DFT results

crystal  symmetry  theory  remark  result
AgPSe₂  C2/m  MACE-MPA-0 (machine-learned potential)  doubtful: it relaxed to a cell whose proportions differ from the given one's by over 8%  cell volume V (Z = 4) 386.3 Å³; volume per atom 24.14 Å³
Ga₃CuP₂Te₂  P4̄m2  HSE06  -  cell volume V 189.6 Å³; number of atoms in the cell 8
double perovskite barium zinc tungstate  -  LDA  -  cell volume V (40 atoms) 512.4 Å³; volume per atom 12.81 Å³
ScB₃S₆  P2₁/c  r2SCAN+rVV10  -  cell volume V (Z = 4) 766.8 Å³; volume per atom 19.17 Å³
CsPbBr3  C2/c  HSEsol  -  cell volume V (Z = 4) 792.0 Å³
In₂ScK₃O₆  C2/m  r²SCAN  -  cell volume V 341.5 Å³; number of formula units Z 2; volume per atom 14.23 Å³
2H-SiC  P63mc  r²SCAN  -  cell volume V (Z = 2) 41.35 Å³
AuZn5Ga4  R-3m  SevenNet-l3i5 (machine-learned potential)  -  cell volume V (hexagonal axes) 515.9 Å³; number of formula units Z 3; volume per atom 17.20 Å³
ZrCl3  P-1  r2SCAN+D4  -  cell volume V 397.6 Å³; number of formula units Z 4
Ni₄La₂GeP₃  P4mm  r²SCAN  -  cell volume V (Z = 1) 159.1 Å³
3R-copper indium oxide  -  PET-OMAD-S+D3(BJ) (machine-learned potential)  -  cell volume V (hexagonal axes) 160.6 Å³; number of atoms in the cell 12
AlZrN₂  P3̄m1  PET-OMat-S (machine-learned potential)  -  cell volume V (Z = 1) 42.69 Å³